At the r²SCAN level, Cu₁₁Ir (space group P-62m) shows a cell volume of 141.8 Å³ and a number of atoms in the cell of 12.